Co4NiIr4 [I4/mmm] was studied in DFT (r2SCAN), where its ΔE_hull equals 54 meV/atom, its cohesive energy equals 5.74 eV per atom, its DOS at the Fermi level equals 0.99 per eV per atom, its γ_band equals 20.97 mJ/(mol K²), its ρ equals 15.8 g/cm³ and its ΔHf (incl. SOC) equals 0.034 eV per atom.

rock-salt MgSe was studied in r2SCAN, quasi-harmonic to first order, at constant pressure, with the electrons' part, if any, where its Cp(300 K) from r2SCAN equals 48.4 J/(mol K). As measured, it has a heat capacity of 47.98 J/(mol K) (rock salt, 298 K).

Within PBEsol+DMFT, Hf5MoCo4 [P4/mmm] (applied [100]–[001] shear of +1.5%) is found to have an electronic specific-heat coefficient γ of 42.80 mJ/(mol K²).

Within PBEsol+DMFT, C14 Laves phase TaCo2 (+3% strain applied along the [11-20] axis) is found to have an electronic specific-heat coefficient γ of 13.584 mJ/(mol K²).

NiVO4 [P2/c] (-0.75% strain applied along the [010] axis) was studied in PBEsol+DMFT, where its electronic specific-heat coefficient γ equals 30.900 mJ/(mol K²).

Within PBEsol+DMFT, Sc2RuPt [P4/mmm] is found to have an electronic specific-heat coefficient γ of 2.540 mJ/(mol K²).

Within DFT (r2SCAN), LaCuPO [P4/nmm] is found to have a ΔE_hull of 30 meV/atom, a cohesive energy of 5.47 eV per atom, a DOS at the Fermi level of 0.36 per eV per atom, a γ_band of 3.40 mJ/(mol K²) and a ρ of 6.06 g/cm³.

Within PBEsol+DMFT, Co3Ir [P-6m2] is found to have an electronic specific-heat coefficient γ of 60.76 mJ/(mol K²).